Simulation summary

Sr2PtZn3Ga4 in P-4m2
functional: r2SCAN meta-GGA
electron occupation of the 4p subshell per gallium atom: 2.9
band center ε_4p − EF of occupied Ga states: -2.65 eV

tetragonal Ag3Ba2In4Pd in P-4m2
functional: r2SCAN meta-GGA
electron occupation of the 5p subshell per barium atom: 6.0
band center ε_5p − EF of occupied Ba states: -13.82 eV
electron occupation of the 4d subshell per palladium atom: 9.4
band center ε_4d − EF of occupied Pd states: -2.79 eV
electron occupation of the 4d subshell per silver atom: 9.8
band center ε_4d − EF of occupied Ag states: -5.03 eV

rhombohedral F6FeGa in R-3
functional: r2SCAN+U
electron occupation of the 2p subshell per fluorine atom: 5.7
fluorine 2p band centre (filled states only, valence band top at zero): -2.04 eV

trigonal BaLa2Te3 in P-3m1
functional: r2SCAN+rVV10
electron occupation of the 5p subshell per barium atom: 6.0
band center ε_5p − EF of occupied Ba states: -14.71 eV
electron occupation of the 5d subshell per lanthanum atom: 2.2
electron occupation of the 4f subshell per lanthanum atom: 0.2
band center ε_4f − EF of occupied La states: -2.19 eV
electron occupation of the 5s subshell per tellurium atom: 1.7

cubic Rh3Sc in Pm-3m
functional: r2SCAN meta-GGA
electron occupation of the 3d subshell per scandium atom: 1.8
band center ε_3d − EF of occupied Sc states: -2.58 eV
electron occupation of the 4d subshell per rhodium atom: 8.3
band center ε_4d − EF of occupied Rh states: -2.54 eV

rhombohedral Ga12Mg6Sn in R-3
functional: r2SCAN meta-GGA
electron occupation of the 4s subshell per gallium atom: 1.3
band center ε_4s − EF of occupied Ga states: -5.99 eV
electron occupation of the 4p subshell per gallium atom: 2.4
band center ε_4p − EF of occupied Ga states: -3.48 eV
electron occupation of the 5s subshell per tin atom: 1.5
band center ε_5s − EF of occupied Sn states: -6.78 eV

CuGaO2 in I-42d
functional: r2SCAN meta-GGA
electron occupation of the 2p subshell per oxygen atom: 5.0
band center ε_2p − EF of occupied O states: -5.59 eV

In6Sn8S19 in P1
functional: r2SCAN meta-GGA
electron occupation of the 5s subshell per indium atom: 0.9
indium 5s band centre (filled states only, valence band top at zero): -6.61 eV
electron occupation of the 5p subshell per indium atom: 1.5
electron occupation of the 5s subshell per tin atom: 1.7
tin 5s band centre (filled states only, valence band top at zero): -5.94 eV
electron occupation of the 5p subshell per tin atom: 1.7

cubic GaNiRuZr in F-43m
functional: r2SCAN meta-GGA
electron occupation of the 4s subshell per gallium atom: 1.1
band center ε_4s − EF of occupied Ga states: -7.55 eV
electron occupation of the 4p subshell per gallium atom: 2.4
band center ε_4p − EF of occupied Ga states: -3.64 eV

monoclinic Cl8NpPb2Rb in P2/m
functional: r2SCAN+U
electron occupation of the 5f subshell per neptunium atom: 4.2
neptunium 5f band centre (filled states only, valence band top at zero): -0.31 eV
electron occupation of the 3p subshell per chlorine atom: 5.5
chlorine 3p band centre (filled states only, valence band top at zero): -2.97 eV

cubic GePd6Sr2 in Fm-3m
functional: r2SCAN meta-GGA
electron occupation of the 4d subshell per palladium atom: 9.5
band center ε_4d − EF of occupied Pd states: -2.89 eV
electron occupation of the 4s subshell per germanium atom: 1.4
band center ε_4s − EF of occupied Ge states: -9.58 eV
electron occupation of the 4p subshell per germanium atom: 2.9
band center ε_4p − EF of occupied Ge states: -3.70 eV

orthorhombic Br6GaTl3 in Cmc2_1
functional: r2SCAN+rVV10
electron occupation of the 4p subshell per bromine atom: 5.3
bromine 4p band centre (filled states only, valence band top at zero): -1.86 eV

Y3BBi in Cmmm
functional: r2SCAN+rVV10
electron occupation of the 4d subshell per yttrium atom: 2.0
band center ε_4d − EF of occupied Y states: -2.01 eV
electron occupation of the 2p subshell per boron atom: 2.6
band center ε_2p − EF of occupied B states: -1.51 eV
electron occupation of the 6s subshell per bismuth atom: 1.7
band center ε_6s − EF of occupied Bi states: -11.25 eV

monoclinic CrRh6V3 in P2_1/m
functional: r2SCAN meta-GGA
electron occupation of the 3d subshell per vanadium atom: 3.8
band center ε_3d − EF of occupied V states: -2.01 eV
electron occupation of the 3d subshell per chromium atom: 4.9
band center ε_3d − EF of occupied Cr states: -2.12 eV
electron occupation of the 4d subshell per rhodium atom: 8.2
band center ε_4d − EF of occupied Rh states: -3.13 eV

orthorhombic AgCl3Rb2 in Pnma
functional: r2SCAN+rVV10
electron occupation of the 4p subshell per rubidium atom: 6.0
rubidium 4p band centre (filled states only, valence band top at zero): -9.19 eV
electron occupation of the 4d subshell per silver atom: 9.9
silver 4d band centre (filled states only, valence band top at zero): -1.62 eV
electron occupation of the 3p subshell per chlorine atom: 5.7
chlorine 3p band centre (filled states only, valence band top at zero): -1.80 eV

monoclinic CrSe6Tl3Y2 in C2/m
functional: r2SCAN+rVV10
electron occupation of the 6s subshell per thallium atom: 1.9
thallium 6s band centre (filled states only, valence band top at zero): -5.22 eV
electron occupation of the 6p subshell per thallium atom: 1.0
electron occupation of the 4d subshell per yttrium atom: 1.8
electron occupation of the 3d subshell per chromium atom: 4.7
chromium 3d band centre (filled states only, valence band top at zero): -2.70 eV